Calculated properties

Crystal; Space group; Method; Harmonic mean of the directional hole effective masses [m_e]
Mg4ZnS5; R3m, No. 160; r²SCAN; 0.678